Calculated properties

## Sc8C2N3 in C2/m
r2SCAN results
distance to the convex hull: 23 meV/atom
E_coh per atom: 6.02 eV atom⁻¹
DOS at EF: 0.31 per eV per atom
Sommerfeld parameter γ from the bare DOS at EF: 9.5 mJ/(mol K²)
ρ_calc: 3.61 g/cc

## FeMnB2 in Amm2
r2SCAN results
distance to the convex hull: 0.0 meV/atom
E_coh per atom: 5.46 eV atom⁻¹
DOS at EF: 0.35 per eV per atom
Sommerfeld parameter γ from the bare DOS at EF: 3.36 mJ/(mol K²)
ρ_calc: 6.62 g/cc

## Pt4CrSr2Ge3 in P-4m2
r2SCAN results
distance to the convex hull: 55 meV/atom
E_coh per atom: 4.91 eV atom⁻¹
DOS at EF: 0.43 per eV per atom
Sommerfeld parameter γ from the bare DOS at EF: 10.2 mJ/(mol K²)
ρ_calc: 10.4 g/cc
formation energy with SOC: -0.747 eV atom⁻¹

## Ni8ZrLaB2 in P6/mmm
r2SCAN results
distance to the convex hull: 11 meV/atom
E_coh per atom: 5.35 eV atom⁻¹
DOS at EF: 0.46 per eV per atom
Sommerfeld parameter γ from the bare DOS at EF: 13.0 mJ/(mol K²)
ρ_calc: 8.20 g/cc

## Ca2NiIrSn4 in Amm2
r2SCAN results
distance to the convex hull: 11 meV/atom
E_coh per atom: 4.17 eV atom⁻¹
DOS at EF: 0.37 per eV per atom
Sommerfeld parameter γ from the bare DOS at EF: 7.04 mJ/(mol K²)
ρ_calc: 7.63 g/cc
formation energy with SOC: -0.539 eV atom⁻¹

## Ga2Y3 in P4/mbm
r2SCAN results
distance to the convex hull: 30 meV/atom
E_coh per atom: 4.23 eV atom⁻¹
DOS at EF: 0.77 per eV per atom
Sommerfeld parameter γ from the bare DOS at EF: 9.05 mJ/(mol K²)
ρ_calc: 5.31 g/cc

## Ni8Fe2Ge in C2/m
r2SCAN results
distance to the convex hull: 60 meV/atom
E_coh per atom: 4.69 eV atom⁻¹
DOS at EF: 0.70 per eV per atom
Sommerfeld parameter γ from the bare DOS at EF: 18.1 mJ/(mol K²)
ρ_calc: 8.98 g/cc

## PtPdNi4 in F-43m
r2SCAN results
distance to the convex hull: 101 meV/atom
E_coh per atom: 4.70 eV atom⁻¹
DOS at EF: 1.51 per eV per atom
Sommerfeld parameter γ from the bare DOS at EF: 21.36 mJ/(mol K²)
ρ_calc: 12.28 g/cc
formation energy with SOC: 0.036 eV atom⁻¹

## La6As5Se in C2/m
r²SCAN+rVV10 results
distance to the convex hull: 0.0 meV/atom
E_coh per atom: 5.56 eV atom⁻¹
DOS at EF: 0.21 per eV per atom
Sommerfeld parameter γ from the bare DOS at EF: 5.9 mJ/(mol K²)
ρ_calc: 6.10 g/cc

## RhFe2Ti in F-43m
r2SCAN results
distance to the convex hull: 62 meV/atom
E_coh per atom: 5.21 eV atom⁻¹
DOS at EF: 0.35 per eV per atom
Sommerfeld parameter γ from the bare DOS at EF: 3.32 mJ/(mol K²)
ρ_calc: 8.24 g/cc

## HfCu2K2Te4 in C2/m
r²SCAN+rVV10 results
distance to the convex hull: 0.0 meV/atom
E_coh per atom: 3.81 eV atom⁻¹
DOS at EF: 0.10 per eV per atom
Sommerfeld parameter γ from the bare DOS at EF: 2.16 mJ/(mol K²)
ρ_calc: 5.95 g/cc
formation energy with SOC: -0.828 eV atom⁻¹

## V6CN2 in P42/mnm
r2SCAN results
distance to the convex hull: 86 meV/atom
E_coh per atom: 5.86 eV atom⁻¹
DOS at EF: 0.91 per eV per atom
Sommerfeld parameter γ from the bare DOS at EF: 19.35 mJ/(mol K²)
ρ_calc: 5.96 g/cc

## AlAg3Ca2Ge4 in P-4m2
r2SCAN results
distance to the convex hull: 71 meV/atom
E_coh per atom: 3.49 eV atom⁻¹
DOS at EF: 0.22 per eV per atom
Sommerfeld parameter γ from the bare DOS at EF: 5.2 mJ/(mol K²)
ρ_calc: 5.90 g/cc

## RuY3N in Cmcm
r2SCAN results
distance to the convex hull: 112 meV/atom
E_coh per atom: 5.56 eV atom⁻¹
DOS at EF: 0.41 per eV per atom
Sommerfeld parameter γ from the bare DOS at EF: 4.85 mJ/(mol K²)
ρ_calc: 6.30 g/cc

## Ru2MnV in P4/mmm
r2SCAN results
distance to the convex hull: 8 meV/atom
E_coh per atom: 5.40 eV atom⁻¹
DOS at EF: 0.49 per eV per atom
Sommerfeld parameter γ from the bare DOS at EF: 4.60 mJ/(mol K²)
ρ_calc: 9.56 g/cc

## Zn11Eu in I41/amd
r2SCAN results
distance to the convex hull: 0.0 meV/atom
E_coh per atom: 1.77 eV atom⁻¹
DOS at EF: 0.20 per eV per atom
Sommerfeld parameter γ from the bare DOS at EF: 5.6 mJ/(mol K²)
ρ_calc: 7.73 g/cc

## Nb2Cu in Fmmm
r2SCAN results
distance to the convex hull: 42 meV/atom
E_coh per atom: 5.55 eV atom⁻¹
DOS at EF: 0.78 per eV per atom
Sommerfeld parameter γ from the bare DOS at EF: 5.52 mJ/(mol K²)
ρ_calc: 8.67 g/cc

## Nb2Au in P4/nmm
r2SCAN results
distance to the convex hull: 31 meV/atom
E_coh per atom: 5.56 eV atom⁻¹
DOS at EF: 0.77 per eV per atom
Sommerfeld parameter γ from the bare DOS at EF: 5.43 mJ/(mol K²)
ρ_calc: 11.9 g/cc
formation energy with SOC: -0.155 eV atom⁻¹

## Ag3ScCa2 in P4/mmm
r2SCAN results
distance to the convex hull: 30 meV/atom
E_coh per atom: 3.06 eV atom⁻¹
DOS at EF: 0.71 per eV per atom
Sommerfeld parameter γ from the bare DOS at EF: 9.96 mJ/(mol K²)
ρ_calc: 5.36 g/cc

## Ga2ZnPdBa in I-4m2
r2SCAN results
distance to the convex hull: 56 meV/atom
E_coh per atom: 3.19 eV atom⁻¹
DOS at EF: 0.39 per eV per atom
Sommerfeld parameter γ from the bare DOS at EF: 4.60 mJ/(mol K²)
ρ_calc: 6.83 g/cc

## Mn5Si3-type V5Si3
r2SCAN results
distance to the convex hull: 45 meV/atom
E_coh per atom: 5.25 eV atom⁻¹
DOS at EF: 0.56 per eV per atom
Sommerfeld parameter γ from the bare DOS at EF: 10.48 mJ/(mol K²)
ρ_calc: 5.36 g/cc
measured: density = 5.27 g/cm³ (hexagonal, stabilized by carbon, boron or nitrogen)

## GaAgLa3 in Cmcm
r2SCAN results
distance to the convex hull: 45 meV/atom
E_coh per atom: 3.86 eV atom⁻¹
DOS at EF: 0.88 per eV per atom
Sommerfeld parameter γ from the bare DOS at EF: 10.35 mJ/(mol K²)
ρ_calc: 6.64 g/cc

## Y2Co2Ga in Cmmm
r2SCAN results
distance to the convex hull: 76 meV/atom
E_coh per atom: 4.42 eV atom⁻¹
DOS at EF: 0.42 per eV per atom
Sommerfeld parameter γ from the bare DOS at EF: 4.90 mJ/(mol K²)
ρ_calc: 6.20 g/cc

## FeMnSi2 in P4/mmm
r2SCAN results
distance to the convex hull: 119 meV/atom
E_coh per atom: 4.52 eV atom⁻¹
DOS at EF: 0.45 per eV per atom
Sommerfeld parameter γ from the bare DOS at EF: 4.24 mJ/(mol K²)
ρ_calc: 6.66 g/cc

## Mg3NiPt2In3 in P-62m
r2SCAN results
distance to the convex hull: 52 meV/atom
E_coh per atom: 3.66 eV atom⁻¹
DOS at EF: 0.30 per eV per atom
Sommerfeld parameter γ from the bare DOS at EF: 6.48 mJ/(mol K²)
ρ_calc: 8.91 g/cc
formation energy with SOC: -0.498 eV atom⁻¹

## ErCoC2 in Amm2
r2SCAN results
distance to the convex hull: 0.0 meV/atom
DOS at EF: 0.35 per eV per atom
Sommerfeld parameter γ from the bare DOS at EF: 3.32 mJ/(mol K²)
ρ_calc: 8.98 g/cc

## In7Ag4Sr3 in C2/m
r2SCAN results
distance to the convex hull: 25 meV/atom
E_coh per atom: 2.79 eV atom⁻¹
DOS at EF: 0.43 per eV per atom
Sommerfeld parameter γ from the bare DOS at EF: 14.1 mJ/(mol K²)
ρ_calc: 6.98 g/cc

## Ni15Mn4Si in P4/mmm
r2SCAN results
distance to the convex hull: 3 meV/atom
E_coh per atom: 4.62 eV atom⁻¹
DOS at EF: 0.46 per eV per atom
Sommerfeld parameter γ from the bare DOS at EF: 21.6 mJ/(mol K²)
ρ_calc: 8.50 g/cc

## Pt2HfSc in Cmcm
r2SCAN results
distance to the convex hull: 33 meV/atom
E_coh per atom: 6.68 eV atom⁻¹
DOS at EF: 0.50 per eV per atom
Sommerfeld parameter γ from the bare DOS at EF: 4.68 mJ/(mol K²)
ρ_calc: 14.04 g/cc
formation energy with SOC: -1.225 eV atom⁻¹

## ZnPt3Ni in C2/m
r2SCAN results
distance to the convex hull: 74 meV/atom
E_coh per atom: 4.89 eV atom⁻¹
DOS at EF: 0.69 per eV per atom
Sommerfeld parameter γ from the bare DOS at EF: 8.15 mJ/(mol K²)
ρ_calc: 16.72 g/cc
formation energy with SOC: -0.238 eV atom⁻¹

## CdAl3(BO3)4 in R32
r2SCAN results
distance to the convex hull: 34 meV/atom
E_coh per atom: 6.19 eV atom⁻¹
DOS at EF: 0.13 per eV per atom
Sommerfeld parameter γ from the bare DOS at EF: 6.0 mJ/(mol K²)
ρ_calc: 3.95 g/cc

## HfNbSn in I4/mmm
r2SCAN results
distance to the convex hull: 0.0 meV/atom
E_coh per atom: 5.70 eV atom⁻¹
DOS at EF: 0.42 per eV per atom
Sommerfeld parameter γ from the bare DOS at EF: 2.94 mJ/(mol K²)
ρ_calc: 10.34 g/cc
formation energy with SOC: -0.354 eV atom⁻¹